First-principles data

| crystal | symmetry | theory | result |
|---|---|---|---|
| lepidocrocite (FeO2H) | Cmcm | r2SCAN+U | volume of the conventional unit cell (Z = 4) 140.6 Å³ |
| wurtz-stannite Ag2HgGeS4 | Pmn21 | HSE06 | volume of the conventional unit cell 373.4 Å³; number of formula units Z 2; volume per atom 23.34 Å³ |
| In3RbNa2BiAs | P3m1 | PBEsol | volume of the conventional unit cell (Z = 1) 268.0 Å³ |
| InGa4Sb3Te3 | Pmm2 | PBEsol | volume of the conventional unit cell (11 atoms) 343.1 Å³ |
| RbKTe5 | Cm | PBEsol | volume of the conventional unit cell (14 atoms) 513.2 Å³ |
| BaScHO2 | P3221 | r²SCAN | volume of the conventional unit cell (15 atoms) 216.0 Å³ |
| TiAl2 | Cmmm | PBE | volume of the conventional unit cell (12 atoms) 192.2 Å³; volume per atom 16.02 Å³ |
| Th2SbTe5 | Amm2 | PBEsol | volume of the conventional unit cell (16 atoms) 486.1 Å³ |
| L11 CuPt | R-3m | EAM (force field) | volume of the conventional unit cell (hexagonal axes) 76.86 Å³; number of atoms in the cell 6 |
| In3AlN3Sb | Cm | MS-B86bl | volume of the conventional unit cell 287.8 Å³; number of atoms in the cell 16 |
| NbRuO4 | Cmmm | PBEsol | volume of the conventional unit cell (12 atoms) 132.4 Å³ |
| sulfur (S) | Cmme | r2SCAN+D3(BJ) | volume of the conventional unit cell 193.8 Å³; number of atoms in the cell 8 |
| Rb2AgScCl6 | Fm-3m | r2SCAN+rVV10 | volume of the conventional unit cell (Z = 4) 1085 Å³; volume per atom 27.13 Å³ |
| Cu3TaS2Te2 | Cmm2 | r²SCAN | volume of the conventional unit cell 376.7 Å³; number of formula units Z 2 |
| BaLiAgGeSe4 | I-4 | MACE-MPA-0 (machine-learned potential) | volume of the conventional unit cell 428.1 Å³; number of formula units Z 2; volume per atom 26.76 Å³ |
| Ni2ZnSn | Fm-3m | r²SCAN | volume of the conventional unit cell 214.7 Å³; number of formula units Z 4 |
| Cd2Zn3Ga3 | R32 | PBEsol | volume of the conventional unit cell (hexagonal axes, Z = 3) 421.0 Å³ |
| Pb3GeSn2 | P3m1 | LDA | volume of the conventional unit cell (Z = 1) 206.6 Å³ |
| TlCd(NO2)3 | R3 | r²SCAN | volume of the conventional unit cell (hexagonal axes) 459.4 Å³; number of atoms in the cell 33; volume per atom 13.92 Å³ |
| HfZrC2 | R-3m | PBEsol | volume of the conventional unit cell (hexagonal axes) 149.7 Å³; number of formula units Z 3 |
| CdS | R3m | BEEF-vdW | volume of the conventional unit cell (hexagonal axes, 30 atoms) 799.4 Å³ |
| La5Au2Si2 | Cmce | r²SCAN | volume of the conventional unit cell 1023 Å³; number of formula units Z 4; volume per atom 28.41 Å³ |
| MgIrAs2 | R3m | rev-vdW-DF2 | volume of the conventional unit cell (hexagonal axes, Z = 3) 283.8 Å³ |
| ordered InSe0.5S0.5 | P-3m1 | PET-OMat-S+D3(BJ) (machine-learned potential) | volume of the conventional unit cell (8 atoms) 222.9 Å³ |
| ZrSnPtS6 | P3m1 | r2SCAN+rVV10+SOC | volume of the conventional unit cell 193.3 Å³; number of atoms in the cell 9 |
| Cs4CoO2F3 | P4/nmm | r²SCAN | volume of the conventional unit cell 451.8 Å³; number of formula units Z 2 |
| Co3PdNi2 | P2/m | EAM (force field) | volume of the conventional unit cell (6 atoms) 70.89 Å³; volume per atom 11.81 Å³ |
| Sr2IF3 | C2/m | r²SCAN | volume of the conventional unit cell 529.4 Å³; number of formula units Z 4; volume per atom 22.06 Å³ |
| MgMoPt | F-43m | r²SCAN | volume of the conventional unit cell 220.4 Å³; number of atoms in the cell 12; volume per atom 18.37 Å³ |
| Sr2MgB2S6 | C2/m | PET-OMAD-S+D3(BJ) (machine-learned potential) | volume of the conventional unit cell (22 atoms) 433.1 Å³ |
| europium(II) sulfate (EuSO4) | P21/m | r2SCAN+rVV10 | volume of the conventional unit cell 151.6 Å³; number of atoms in the cell 12 |
| NiCu4Al5 | P4/mmm | PET-OMat-S (machine-learned potential) | volume of the conventional unit cell (Z = 1) 129.5 Å³ |